Computed values

| Formula | Symmetry | Theory | Result |
|---|---|---|---|
| ZrRhAl | P-62m | r2SCAN meta-GGA | shear modulus 52.3 GPa; Young's modulus 142 GPa; Poisson ratio 0.35; density 7.14 g/cm³; hydrostatic bulk modulus 159 GPa; universal anisotropy index 1.3 |
| DyCd | Pm-3m | r2SCAN meta-GGA | shear modulus 29.3 GPa; Young's modulus 76.2 GPa; Poisson ratio 0.30; density 8.87 g/cm³; hydrostatic bulk modulus 63.1 GPa; universal anisotropy index 1.6 |
| MgGa2S4 | I-42m | r2SCAN meta-GGA | shear modulus 23.7 GPa; Young's modulus 60.8 GPa; Poisson ratio 0.29; density 3.15 g/cm³; hydrostatic bulk modulus 46.3 GPa; universal anisotropy index 2.1 |
| Ba3 O2 Rb1 | Cmcm | r2SCAN meta-GGA | shear modulus 3 GPa; Young's modulus 7 GPa |
| Ca1 Ru2 Zn3 | P6/mmm | r2SCAN meta-GGA | shear modulus 56.1 GPa; Young's modulus 146 GPa; Poisson ratio 0.30; density 7.33 g/cm³; hydrostatic bulk modulus 115 GPa; universal anisotropy index 0.40 |
| Ba2PtSi | Cmcm | r2SCAN meta-GGA | shear modulus 19 GPa; Young's modulus 49 GPa |
| Ba6Bi3O2 | I4/mmm | r2SCAN+rVV10 | shear modulus 13.8 GPa; Young's modulus 36.6 GPa; Poisson ratio 0.32; density 6.17 g/cm³; hydrostatic bulk modulus 34.5 GPa; universal anisotropy index 1.2 |
| Ge1 Ir1 S3 | P2_1/m | r2SCAN+rVV10 | shear modulus 28.2 GPa; Young's modulus 71.4 GPa; Poisson ratio 0.27; density 6.40 g/cm³; hydrostatic bulk modulus 41.4 GPa; universal anisotropy index 4.5 |
| Rh4 Sc5 Si10 | P4/mbm | r2SCAN meta-GGA | shear modulus 63.5 GPa; Young's modulus 165 GPa; Poisson ratio 0.30; density 4.95 g/cm³; hydrostatic bulk modulus 139 GPa; universal anisotropy index 0.46 |
| Mg1 S4 Sc2 | C2/m | r2SCAN meta-GGA | shear modulus 37 GPa; Young's modulus 94 GPa |
| C2 Cu1 Ti4 | Cmcm | r2SCAN meta-GGA | shear modulus 107 GPa; Young's modulus 270 GPa; Poisson ratio 0.26; density 5.24 g/cm³; hydrostatic bulk modulus 184 GPa; universal anisotropy index 0.20 |
| Ni1 O8 P2 Sr2 | P2_1/c | r2SCAN+U | shear modulus 33.9 GPa; Young's modulus 88.7 GPa; Poisson ratio 0.31; density 4.04 g/cm³; hydrostatic bulk modulus 74.5 GPa; universal anisotropy index 0.55 |
| Ge1 Mg2 S4 | Imma | r2SCAN+rVV10 | shear modulus 29 GPa; Young's modulus 77 GPa |
| Rh3 Sn2 Zr2 | R3m | r2SCAN meta-GGA | shear modulus 52.1 GPa; Young's modulus 141 GPa; Poisson ratio 0.36; density 9.25 g/cm³; hydrostatic bulk modulus 162 GPa; universal anisotropy index 0.68 |
| Al1 Au2 La1 Si1 | P4/nmm | r2SCAN meta-GGA | shear modulus 51.5 GPa; Young's modulus 134 GPa; Poisson ratio 0.30; density 9.69 g/cm³; hydrostatic bulk modulus 112 GPa; universal anisotropy index 0.57 |
| Ca2 Ga1 Ge4 Ni3 | P-4m2 | r2SCAN meta-GGA | shear modulus 40.0 GPa; Young's modulus 106 GPa; Poisson ratio 0.32; density 6.12 g/cm³; hydrostatic bulk modulus 98.5 GPa; universal anisotropy index 0.23 |
| SrFe2In9 | P6/mmm | r2SCAN meta-GGA | shear modulus 25.1 GPa; Young's modulus 64.3 GPa; Poisson ratio 0.28; density 7.11 g/cm³; hydrostatic bulk modulus 48.9 GPa; universal anisotropy index 0.27 |
| Ag1 Au4 | C2/m | r2SCAN meta-GGA | shear modulus 24.0 GPa; Young's modulus 68.3 GPa; Poisson ratio 0.42; density 17 g/cm³; hydrostatic bulk modulus 143 GPa; universal anisotropy index 1.0 |
| CoNi2Ir | I-4m2 | r2SCAN meta-GGA | shear modulus 109 GPa; Young's modulus 283 GPa; Poisson ratio 0.30; density 13 g/cm³; hydrostatic bulk modulus 238 GPa; universal anisotropy index 0.82 |
| C2 O4 Tl2 | P2_1/c | r2SCAN meta-GGA | shear modulus 7.3 GPa; Young's modulus 19.4 GPa; Poisson ratio 0.32; density 6.40 g/cm³; hydrostatic bulk modulus 17.7 GPa; universal anisotropy index 1.8 |
| S2 Sb2 Te1 | Pnma | r2SCAN+D4 | shear modulus 10 GPa; Young's modulus 24 GPa |
| Ge2 Ho1 Li1 Te4 | Pbam | r2SCAN+rVV10 | shear modulus 23 GPa; Young's modulus 55 GPa |
| Ba3 P2 | Ia-3 | r2SCAN+rVV10 | shear modulus 8.5 GPa; Young's modulus 23.2 GPa; Poisson ratio 0.36; density 3.75 g/cm³; hydrostatic bulk modulus 28.3 GPa; universal anisotropy index 0.05 |
| Zr6AuSn2 | P-62m | r2SCAN meta-GGA | shear modulus 54.8 GPa; Young's modulus 142 GPa; Poisson ratio 0.30; density 8.07 g/cm³; hydrostatic bulk modulus 116 GPa; universal anisotropy index 0.61 |